{"formula": "C10H10Cl4N2Pt", "sg": "C2/m", "case": "at 1 gigapascals", "xc": "r²SCAN+D3(BJ)", "longest distance from Cl to its first shell of neighbours [Å]": 2.804, "change in volume [%]": -4.419}